Computed values

With r2SCAN+D3(BJ), we obtain for Sc4Ge2Br3Cl (Cm) an enthalpy of formation of -1.7 eV per atom.

Calculations on IrPt$_{6}$Ag$_{3}$ (P3m1) with DFT-PBEsol yield an enthalpy of formation of 0.1 eV per atom.

Calculations on CrRh4 (I4/m) with MS-B86bl (remark: doubtful: it includes the strain energy of another functional's geometry) yield an enthalpy of formation of -0.1 eV per atom.

With DFT-r2SCAN, we obtain for In$_{3}$GaAl$_{2}$P$_{6}$ (C222) an enthalpy of formation of -0.5 eV per atom.

With DFT-HSE06, we obtain for RbAgPbF6 (P312) an enthalpy of formation of -2.1 eV per atom.

With DFT-r2SCAN, we obtain for Sc$_{2}$PdPt$_{3}$Si$_{4}$ (P$\bar{4}$m2) an enthalpy of formation of -1.0 eV per atom.

Calculations on K$_{2}$SICl$_{3}$Br$_{2}$ (Fmm2) with DFT-PBEsol yield an enthalpy of formation of -1.0 eV per atom.

Calculations on VWFe$_{6}$ (P$\bar{6}$m2) with DFT-r2SCAN yield an enthalpy of formation of 0.2 eV per atom.

Calculations on MgHg$_{2}$Se$_{3}$ (Imm2) with r2SCAN+rVV10 yield an enthalpy of formation of -0.6 eV per atom.

With r2SCAN+SOC, we obtain for MgSc$_{2}$SnN$_{4}$ (Pmm2) an enthalpy of formation of -1.2 eV per atom.

With DFT-r2SCAN, we obtain for Ca$_{8}$CuSn$_{2}$ (C2/m) an enthalpy of formation of -0.4 eV per atom.

Calculations on Li$_{6}$PO$_{5}$Br (F$\bar{4}$3m) with r2SCAN+D4 yield an enthalpy of formation of -2.4 eV per atom.

Calculations on GaN with DFT-r2SCAN yield an enthalpy of formation of -0.6 eV per atom. As measured, it has a formation enthalpy of -37.7 kcal/mol, or -0.817 eV/atom (N2 equilibrium pressure).

With DFT-r2SCAN, we obtain for Li5ScPd6 (Cmmm) an enthalpy of formation of -0.5 eV per atom.

With DFT-r2SCAN, we obtain for YIr$_{6}$Ge$_{4}$ (P$\bar{6}$m2) an enthalpy of formation of -0.5 eV per atom.

With r2SCAN+rVV10, we obtain for KAg2RhCl6 (R-3) an enthalpy of formation of -1.1 eV per atom.

Calculations on Cu2GeTe2Se (Imm2) with r2SCAN+rVV10 yield an enthalpy of formation of -0.1 eV per atom.

Calculations on NH$_{4}$TiOF$_{3}$ (Pma2) with r2SCAN+rVV10 yield an enthalpy of formation of -2.0 eV per atom.

With DFT-r2SCAN, we obtain for Mg$_{3}$RhAg (Cmcm) an enthalpy of formation of -0.3 eV per atom.

Calculations on LiSrAs (P4/nmm) with DFT-r2SCAN yield an enthalpy of formation of -1.2 eV per atom.

Calculations on a statistically disordered mixed crystal of Ni$_{0.125}$Zn$_{0.875}$WO$_{4}$ (P2/c) with r2SCAN+U yield an enthalpy of formation of -2.1 eV per atom.

Calculations on Ta$_{4}$PdCu (P4/mmm) with RPA@r2SCAN yield an enthalpy of formation of -0.1 eV per atom.

With DFT-r2SCAN, we obtain for K$_{6}$Pb$_{2}$O$_{5}$ (P$\bar{1}$) an enthalpy of formation of -1.4 eV per atom.

With DFT-r2SCAN, we obtain for Na$_{9}$TlCaPdSc$_{4}$O$_{14}$ (P$\bar{1}$) an enthalpy of formation of -2.4 eV per atom.